Simulation summary

Compound; Symmetry; Functional; Cell volume V [Å³]; Number of formula units Z
In4Pd8Ti6ZrHfSb4; C2, #5; GGA-PBEsol; 942.8; 2